First-principles data

Calculations on RbBr·H₂O in Pmma with r2SCAN+rVV10 yield a main component Vzz of the EFG tensor at Br of -3.08 ×10²¹ V/m², a quadrupole asymmetry parameter for bromine of 0.21, a magnitude of the Br quadrupole coupling constant of 23.0 MHz and a maximum bromine nuclear quadrupole resonance (NQR) frequency of 11.6 MHz.
Calculations on K₅GaSn₂ in P2₁/m with r2SCAN meta-GGA yield a main component Vzz of the EFG tensor at Ga of -15.6 ×10²¹ V/m², a quadrupole asymmetry parameter for gallium of 0.02, a magnitude of the Ga quadrupole coupling constant of 64.6 MHz and a maximum gallium nuclear quadrupole resonance (NQR) frequency of 32.3 MHz.
Calculations on Sc4GeS2 in Cmcm with r2SCAN meta-GGA yield a main component Vzz of the EFG tensor at Ge of 7.09 ×10²¹ V/m², a quadrupole asymmetry parameter for germanium of 0.96, a magnitude of the Ge quadrupole coupling constant of 33.6 MHz, a maximum germanium nuclear quadrupole resonance (NQR) frequency of 5.16 MHz, a main component Vzz of the EFG tensor at S of -1.33 ×10²¹ V/m² and a quadrupole asymmetry parameter for sulfur of 0.75.
With r2SCAN meta-GGA, we obtain for ordered Ti₃In₀.₇₅Ga₀.₂₅ in P4/mmm a main component Vzz of the EFG tensor at Ga of -0.32 ×10²¹ V/m², a quadrupole asymmetry parameter for gallium of 0.00, a magnitude of the Ga quadrupole coupling constant of 1.32 MHz and a maximum gallium nuclear quadrupole resonance (NQR) frequency of 0.659 MHz.